Calculated properties

At the r²SCAN+rVV10 with HSE06 band edges level, C2221 Y3TaO7(100) on I41/amd TiO2(101) shows an Ev(film) - Ev(substrate) of 0.66 eV and an Ec(film) - Ec(substrate) of 2.13 eV.
According to r²SCAN+rVV10 with HSE06 band edges, Pm-3m RbCaF3(110) on I-42d CuGaS2(110) has an Ev(film) - Ev(substrate) of -4.44 eV and an Ec(film) - Ec(substrate) of 2.10 eV.
According to r²SCAN+rVV10 with HSE06 band edges, BaSe(100)/CaCl2(010) has an Ev(film) - Ev(substrate) of 2.87 eV and an Ec(film) - Ec(substrate) of -1.50 eV.
At the r²SCAN+rVV10 with HSE06 band edges level, MgGeP2(110)/Si(111) shows an Ev(film) - Ev(substrate) of -0.89 eV and an Ec(film) - Ec(substrate) of 0.08 eV.
According to r²SCAN+rVV10 with HSE06 band edges, BaTe2(101)/Cs2SnCl6(100) has an Ev(film) - Ev(substrate) of 3.62 eV and an Ec(film) - Ec(substrate) of 0.78 eV.
According to r²SCAN+rVV10 with HSE06 band edges, LaLuO3(100)/Ga7Te10(01-12) has an Ev(film) - Ev(substrate) of -1.59 eV and an Ec(film) - Ec(substrate) of 3.48 eV.
According to r²SCAN+rVV10 with HSE06 band edges, NdScO3(001)/TiS3(10-1) (remark: 4f levels left out) has an Ev(film) - Ev(substrate) of -1.83 eV and an Ec(film) - Ec(substrate) of 3.20 eV.
According to r²SCAN+rVV10 with HSE06 band edges, I-42d CuInSe2(110) on F-43m AlAs(110) has an Ev(film) - Ev(substrate) of 0.21 eV.
At the r²SCAN+rVV10 with HSE06 band edges level, SiGe(110)/YCrO3(001) shows an Ev(film) - Ev(substrate) of 2.78 eV and an Ec(film) - Ec(substrate) of -0.65 eV.
At the r²SCAN+rVV10 with HSE06 band edges level, C2/m As2Te3(100) on P21 AsS2(100) shows an Ev(film) - Ev(substrate) of 0.95 eV and an Ec(film) - Ec(substrate) of -0.44 eV.
At the r²SCAN+rVV10 with HSE06 band edges level, BaMg2P2(0001)/cubic La2O3(110) shows an Ev(film) - Ev(substrate) of 2.40 eV and an Ec(film) - Ec(substrate) of -0.75 eV.
At the r²SCAN+rVV10 with HSE06 band edges level, AgInTe2(110)/B4C(010) shows an Ev(film) - Ev(substrate) of 1.22 eV and an Ec(film) - Ec(substrate) of -1.76 eV.